G-La₂Si₂O₇ in P2₁/c, interstitial fluorine
functional: DFT (r2SCAN)
interstitial fluorine binding energy: 0.68 eV
volume occupied by a single inserted F atom: 5.2 Å³
total magnetic moment of the cell with one extra F atom relative to the pristine cell: 1 Bohr magnetons